Q: What does PET-OMat-S (machine-learned potential) give for Fe₅NiGa₂ (I4/mmm) (remark: doubtful: the cell and its end members may not have kept one structure)?
A: The formation energy referenced to the Pm-3m phases of Fe₃Ga and Ni₃Ga is 12.64 meV per atom.